Simulation summary

Compound & Symmetry & Method & Average effective mass of holes with the HSE06 hybrid functional [m0] \\
\hline
SnMgAg₂S₄ & P4̄2m & HSE06 with spin-orbit coupling where it matters, averaged at 300 K, over all directions & 1.20 \\